| Crystal | Symmetry | Theory | Remark | Result |
|---|---|---|---|---|
| tetragonal intermetallic Sc2NbZn | P4/mmm | DFT (r2SCAN) | - | N_3d(E_F) of Sc in states/(eV·Sc atom) 0.74; N_4d(E_F) of Nb in states/(eV·Nb atom) 0.96; N_3d(E_F) of Zn in states/(eV·Zn atom) 0.010 |
| monoclinic sodium uranium vanadium oxide NaUVO6 | P2_1/c | DFT (r2SCAN) | - | sodium electric field gradient (V_zz) -0.80 ×10²¹ V/m²; η_Q(Na) 0.56; Na quadrupolar coupling constant C_Q (absolute value) 2.02 MHz; highest NQR transition frequency for Na 1.06 MHz; uranium electric field gradient (V_zz) 91.0 ×10²¹ V/m²; η_Q(U) 0.32 |
| trigonal ordered Ga1.5Al0.5NSb | P3m1 | DFT-LDA | - | cell volume per atom 17.3 Å^3/atom |
| HfTi3Zn2 | P4mm | DFT (r2SCAN) | - | reflectivity (450 nm) 52 %; reflectivity (550 nm) 60 %; reflectivity (633 nm) 56 %; reflectivity (650 nm) 56 % |
| trigonal ordered Hf0.75Zr0.25S0.5Se1.5 | P3m1 | MACE-MPA-0+D3(BJ) (machine-learned potential) | - | heat of formation -1.45 eV per atom |
| Co2Sn3Te3 | R-3 | DFT (r2SCAN) | - | hole effective mass in the ab plane 0.23 m_e; hole effective mass along the c axis 0.22 m_e |
| orthorhombic yttrium iridium silicide YIr5Si2 | Immm | DFT (r2SCAN) | - | interband contribution to ε_2 at 0.5 eV 67; interband contribution to ε_2 at 0.75 eV 41; interband contribution to ε_2 at 1 eV 32; interband contribution to ε_2 at 1.25 eV 28; interband contribution to ε_2 at 1.5 eV 26; interband contribution to ε_2 at 2 eV 21 |
| trigonal SnGeSe3 | P-31m | rMS-RPBEl | doubtful: it includes the strain energy of another functional's geometry | heat of formation -0.22 eV per atom |
| cubic YIr2(111)/trigonal Ge2As2Te5(0001) stack | - | r²SCAN+rVV10 with HSE06 band edges | this method failed a lab check: a barrier's change between two metals on one substrate | Schottky barrier to the conduction band 0.02 eV |
| triclinic C32H34N4O10 | P-1 | r²SCAN+rVV10 shifted to the HSE06 gap | - | n_∞ 1.78; high-frequency dielectric constant ε_∞ 3.16; 589 nm refractive index 1.78; zero-frequency electronic birefringence Δn(0) 0.364; refractive-index anisotropy at 589 nm 0.531; direct absorption edge (α = 1 μm⁻¹) 1.82 eV |
| hexagonal intermetallic Sc6CoIn2 | P-62m | DFT (r2SCAN) | - | 400–700 nm absorption cross section per volume of a sphere in water in the small-particle limit 18 μm²/μm³; 700–1350 nm absorption cross section per volume of a sphere in water in the small-particle limit 5.9 μm²/μm³ |
| monoclinic actinium bismuth hydride Ac2BiH3 | C2/m | DFT (r2SCAN) | - | centroid of the occupied Bi 6p PDOS (E_VBM = 0) -1.28 eV; occupation n_1s per H atom 1.1; centroid of the occupied H 1s PDOS (E_VBM = 0) -3.68 eV |
| monoclinic rubidium tin oxide Rb4SnO3 | Cc | r²SCAN+rVV10 | - | heat of formation -1.47 eV per atom |
| TiRh4Zn2Ge | P4/mmm | DFT (r2SCAN) | - | interband contribution to ε_2 at 0.5 eV 15; interband contribution to ε_2 at 0.75 eV 20; interband contribution to ε_2 at 1 eV 19; interband contribution to ε_2 at 1.25 eV 21; interband contribution to ε_2 at 1.5 eV 21; interband contribution to ε_2 at 2 eV 21 |
| glassy La0.41Ti0.32Hf0.27O1.795 | - | r²SCAN+rVV10 | a learned potential made the glass | dielectric constant (electronic part) 4.43; static relative permittivity 24.1 |
| orthorhombic intermetallic Pd5PtCu6 | Cmmm | DFT (r2SCAN) | - | CIELAB lightness 82; CIELAB a* 0.00; color parameter b* 4; C*_ab 4 |
| tetragonal scandium ruthenium zinc silicide Sc2Ru5ZnSi2 | P4/mbm | DFT (r2SCAN) | - | ⟨V_Bader⟩(Sc) 10.3 Å3; ⟨V_Bader⟩(Ru) 19.0 Å3; ⟨V_Bader⟩(Zn) 12.0 Å3; ⟨V_Bader⟩(Si) 10.2 Å3 |
| trigonal cadmium zinc selenide CdZn5Se6 | P3m1 | DFT (PBEsol) | doubtful | mean high-frequency relative permittivity 7.407; polarization-averaged long-wavelength refractive index 2.722 |
| monoclinic AsTe2 | C2/m | r²SCAN+rVV10 | - | 400–700 nm absorption cross section per volume of a sphere in water in the small-particle limit 8.9 μm²/μm³; 700–1350 nm absorption cross section per volume of a sphere in water in the small-particle limit 3.7 μm²/μm³ |
| Pd5ZnIn2 | Pbam | DFT (r2SCAN) | - | free-carrier plasma frequency 4.01 eV; r.m.s. Fermi speed 6.61 ×10⁵ m/s; interconnect figure of merit ρλ 21.6 ×10⁻¹⁶ Ω m²; minimum unscreened plasma frequency 3.82 eV; largest principal plasma frequency 4.36 eV; product of resistivity and electron mean free path along the most favourable axis 19.6 ×10⁻¹⁶ Ω m² |
| tetragonal intermetallic Y4Au5In | P4/mmm | DFT (r2SCAN) | - | minimum Y–Au interatomic distance 3.01 Å; minimum Au–In interatomic distance 3.07 Å |
| monoclinic sodium thallium yttrium fluoride NaTl2YF6 | C2/m | DFT (r2SCAN) | - | yttrium electric field gradient (V_zz) -1.44 ×10²¹ V/m²; η_Q(Y) 0.37 |
| orthorhombic intermetallic Sc6RhZn2 | Immm | DFT (r2SCAN) | - | Re(ε) at 633 nm -3.1; optical dielectric constant (imaginary part, 633 nm) 22 |
| CsV3F9 | P6/mmm | r²SCAN+U | - | V local moment 1.79 μB |